Crystal  Symmetry  Functional  Result
Rb3Sc2PuS6  C2/m  r²SCAN+rVV10  volume of the unit cell (24 atoms) 610.8 Å³
TiNbGa6  P4/mmm  SevenNet-0 (machine-learned potential)  volume of the unit cell 128.2 Å³; number of formula units Z 1; volume per atom 16.02 Å³
NaSbSe2  C2/c  r²SCAN+rVV10  volume of the unit cell 422.6 Å³; number of atoms in the cell 16; volume per atom 26.41 Å³
Li2BaSrP2  Imm2  DFT (PBEsol)  volume of the unit cell 556.1 Å³; number of formula units Z 4